DFT (r2SCAN) predicts that amorphous Ta76Mo19Ni5 (remark: a learned potential made the glass; some cells are partly ordered) has a density of 14.9 g/cc.
DFT (r2SCAN) predicts that tetragonal Ca3LaFe8As8 in No. 123 has a density of 5.81 g/cc, a decomposition energy ΔEd (compound minus competing phases) of 25 meV atom⁻¹, an energy of cohesion of 4.14 eV atom⁻¹ and a total DOS at the Fermi energy of 0.29 per eV per atom.
DFT (r2SCAN) gives tetragonal YNi12 in No. 139 a density of 8.56 g/cc.
r2SCAN+rVV10 gives amorphous silicon magnesium oxynitride (Mg/(Si+Mg) = 0.18, N/(N+O) = 0.15) (remark: a learned potential made the glass; the cells have voids) a density of 2.51 g/cc.
DFT (r2SCAN) predicts that RbTa8B2Te8 in P4/m has a density of 8.49 g/cc, a decomposition energy ΔEd (compound minus competing phases) of 10 meV atom⁻¹, an energy of cohesion of 5.60 eV atom⁻¹ and a total DOS at the Fermi energy of 0.42 per eV per atom.
DFT (r2SCAN) predicts that rhombohedral Sc2Co4H in No. 160 has a density of 6.37 g/cc, a decomposition energy ΔEd (compound minus competing phases) of 107 meV atom⁻¹, an energy of cohesion of 4.42 eV atom⁻¹ and a total DOS at the Fermi energy of 0.61 per eV per atom.
r2SCAN+rVV10 predicts that monoclinic Cu3HgTe2 in No. 12 has a density of 7.98 g/cc, a decomposition energy ΔEd (compound minus competing phases) of 49 meV atom⁻¹, an energy of cohesion of 3.06 eV atom⁻¹ and a total DOS at the Fermi energy of 0.29 per eV per atom.
r2SCAN+rVV10 gives monoclinic Si3O4N2H2 in No. 9 a density of 2.34 g/cc and an energy of cohesion of 5.67 eV atom⁻¹.
DFT (r2SCAN) predicts that hexagonal IrSn8 in No. 189 has a density of 8.171 g/cc, a mean NN distance of 2.900 Å, a cell parameter a of 8.041 Å, a c of 4.144 Å and a ⟨d⟩ from the Ir site to its 9 NNs of 2.825 Å.
DFT (r2SCAN) predicts that orthorhombic YAu3 in No. 59 has a density of 14.23 g/cc, a decomposition energy ΔEd (compound minus competing phases) of -27 meV atom⁻¹, an energy of cohesion of 4.36 eV atom⁻¹ and a total DOS at the Fermi energy of 0.32 per eV per atom.
r2SCAN+rVV10 gives orpiment (As2S3) a density of 3.46 g/cc, a decomposition energy ΔEd (compound minus competing phases) of -27 meV atom⁻¹ and an energy of cohesion of 3.24 eV atom⁻¹. In experiments on it, the density is 3.49 g/cm³ (auripigment (orpiment)). In experiments on As2S3 (phase not stated), the cohesive energy is 3.32 eV per atom (heats of formation).
DFT-PBEsol gives Co5AlSi2 in P4/mmm a density of 7.39 g/cc, a decomposition energy ΔEd (compound minus competing phases) of 97 meV atom⁻¹ and a total DOS at the Fermi energy of 0.58 per eV per atom.